1. Ti5PtZn2 [P-4m2]: DFT (r2SCAN) (remark: the magnetic order is undecided) magnetic moment per formula unit 0.00 μB
2. F6 Fe1 Ni1 Rb2 [R3m]: PBE+U (remark: another spin order may be lower) total magnetic moment per formula unit 2.0 μB
3. N2 Nb1 Ti2 [Immm]: DFT (r2SCAN) net moment per formula unit 0.00 μB
4. Au1 Ni9 Sn2 [P4/mmm]: DFT (r2SCAN) (remark: another spin order may be lower) magnetic moment 2.51 μB per formula unit